Calculated properties

| compound | space group | system | expt. | theory | result |
|---|---|---|---|---|---|
| CaNi2P2 | I4/mmm | - | - | DFT (PBEsol) | lowest zone-center optical phonon frequency (negative if imaginary) 141.4 cm^-1; α_V/3 (300 K) 12.81 ppm/°C; macroscopic Grüneisen parameter at room temperature 1.864; molar heat capacity at constant pressure and 300 K 115.25 J/(mol K); 298.15 K entropy 129.40 J/(mol K) |
| low cristobalite (SiO₂) | - | under an applied pressure of 6 GPa | SiO2 (cristobalite (low-temperature form), P41212) at ambient pressure: heat capacity = 10.56 cal/(mol K) (298 K); SiO2 (quartz, P3121): Grüneisen parameter = 0.653 (from expansion, bulk sound velocity and Cp at atmospheric pressure); SiO2 (α-cristobalite, P41212) at ambient pressure: linear thermal expansion coefficient = 12.5 10⁻⁶/K (293 to 373 K), standard entropy = 10.38 cal/(mol K) (298.15 K) | PET-OMAD-S (machine-learned potential) | lowest zone-center optical phonon frequency (negative if imaginary) 79.83 cm^-1; α_V/3 (300 K) 10.35 ppm/°C; macroscopic Grüneisen parameter at room temperature 0.666; molar heat capacity at constant pressure and 300 K 44.43 J/(mol K); 298.15 K entropy 40.68 J/(mol K) |
| In4P3As | P-4m2 | - | - | PET-OMAD-S (machine-learned potential) | lowest zone-center optical phonon frequency (negative if imaginary) 51.66 cm^-1; α_V/3 (300 K) 4.540 ppm/°C; macroscopic Grüneisen parameter at room temperature 0.583; molar heat capacity at constant pressure and 300 K 183.84 J/(mol K); 298.15 K entropy 270.88 J/(mol K) |
| hcp Hf | #194 | - | linear thermal expansion coefficient = 5.9 10⁻⁶/K (hcp, 273 to 1273 K), Grüneisen parameter = 0.98, heat capacity = 25.73 J/(mol K) (hexagonal), standard entropy = 10.41 cal/(mol K) (hexagonal, 298 K) | PET-OMAD-S (machine-learned potential) | lowest zone-center optical phonon frequency (negative if imaginary) 76.24 cm^-1; α_V/3 (300 K) 7.146 ppm/°C; macroscopic Grüneisen parameter at room temperature 1.085; molar heat capacity at constant pressure and 300 K 24.66 J/(mol K); 298.15 K entropy 45.91 J/(mol K) |
| BaGe₂ | #164 | - | - | PET-OMAD-S (machine-learned potential) | lowest zone-center optical phonon frequency (negative if imaginary) 103.0 cm^-1; α_V/3 (300 K) 18.23 ppm/°C; basal-plane linear expansion coefficient α_⊥ at room temperature 22.78 ppm/°C; c-axis coefficient of thermal expansion (CTE) at room temperature 9.145 ppm/°C; macroscopic Grüneisen parameter at room temperature 1.665; molar heat capacity at constant pressure and 300 K 74.34 J/(mol K) |
| Ni3Pb | Pm-3m | - | - | DFT (PBEsol) | lowest zone-center optical phonon frequency (negative if imaginary) 112.7 cm^-1; α_V/3 (300 K) 13.81 ppm/°C; macroscopic Grüneisen parameter at room temperature 2.301; molar heat capacity at constant pressure and 300 K 99.20 J/(mol K); 298.15 K entropy 140.36 J/(mol K) |
| CsBiSe₂ | #166 | - | - | PET-OMAD-S (machine-learned potential) | lowest zone-center optical phonon frequency (negative if imaginary) 40.36 cm^-1; α_V/3 (300 K) 24.31 ppm/°C; basal-plane linear expansion coefficient α_⊥ at room temperature -13.26 ppm/°C; c-axis coefficient of thermal expansion (CTE) at room temperature 99.43 ppm/°C; macroscopic Grüneisen parameter at room temperature 1.884; molar heat capacity at constant pressure and 300 K 102.16 J/(mol K) |
| CdZnTe₂ | #160 | - | - | PET-OMAD-S (machine-learned potential) | lowest zone-center optical phonon frequency (negative if imaginary) 36.34 cm^-1; α_V/3 (300 K) 6.921 ppm/°C; macroscopic Grüneisen parameter at room temperature 0.676; molar heat capacity at constant pressure and 300 K 97.24 J/(mol K); 298.15 K entropy 175.04 J/(mol K) |
| A15 V₃Pt | - | - | - | DFT (PBEsol) | lowest zone-center optical phonon frequency (negative if imaginary) 92.48 cm^-1; α_V/3 (300 K) 6.947 ppm/°C; macroscopic Grüneisen parameter at room temperature 1.705; molar heat capacity at constant pressure and 300 K 96.44 J/(mol K); 298.15 K entropy 117.24 J/(mol K) |
| SrPd | Cmcm | - | - | PET-OMAD-S (machine-learned potential) | lowest zone-center optical phonon frequency (negative if imaginary) 81.68 cm^-1; α_V/3 (300 K) 14.89 ppm/°C; macroscopic Grüneisen parameter at room temperature 1.196; molar heat capacity at constant pressure and 300 K 49.70 J/(mol K); 298.15 K entropy 91.52 J/(mol K) |
| KYSe₂ | #166 | - | - | PET-OMAD-S (machine-learned potential) | lowest zone-center optical phonon frequency (negative if imaginary) 97.75 cm^-1; α_V/3 (300 K) 17.06 ppm/°C; basal-plane linear expansion coefficient α_⊥ at room temperature 22.38 ppm/°C; c-axis coefficient of thermal expansion (CTE) at room temperature 6.435 ppm/°C; macroscopic Grüneisen parameter at room temperature 1.405; molar heat capacity at constant pressure and 300 K 98.60 J/(mol K) |
| MgHgS2 | P-4m2 | - | - | PET-OMAD-S (machine-learned potential) | lowest zone-center optical phonon frequency (negative if imaginary) 52.05 cm^-1; α_V/3 (300 K) 2.889 ppm/°C; macroscopic Grüneisen parameter at room temperature 0.310; molar heat capacity at constant pressure and 300 K 91.04 J/(mol K); 298.15 K entropy 140.76 J/(mol K) |